DFT results

With r2SCAN+rVV10, we obtain for K3NbO6 [Fmm2, No. 42] a unit cell volume of 656.8 Å³ and a number of formula units Z of 4. Calculations on NaOsF6 [R-3m] with r2SCAN meta-GGA yield a unit cell volume (hexagonal axes, 24 atoms) of 324.2 Å³. With DFT (PBEsol), we obtain for CaWO4 [I41/a] a unit cell volume (Z = 4) of 308.2 Å³. With PET-OMat-S (machine-learned potential), we obtain for bismuth oxysulfide (Bi2O2S) [I4/mmm, No. 139] a unit cell volume (10 atoms) of 181.1 Å³ and a volume per atom of 18.11 Å³. With r2SCAN meta-GGA, we obtain for Pb4MgS5 [Immm, No. 71] a unit cell volume (Z = 2) of 499.5 Å³ and a volume per atom of 24.97 Å³. Calculations on La3CuAl5 [P-62m] with r2SCAN meta-GGA yield a unit cell volume (Z = 1) of 216.8 Å³ and a volume per atom of 24.09 Å³. Calculations on Na2Mn3F12 [R-3] with r2SCAN+U yield a unit cell volume (hexagonal axes, Z = 3) of 638.0 Å³. With PET-MAD-S 1.6 (machine-learned potential), we obtain for SrRaSeTe [R3m, No. 160] a unit cell volume (hexagonal axes, Z = 3) of 463.9 Å³.